DFT results

When VTe4I in P-1 is calculated with r²SCAN+rVV10, the quadrupole coupling size (I) is 457 MHz and the highest NQR line (I) is 134 MHz.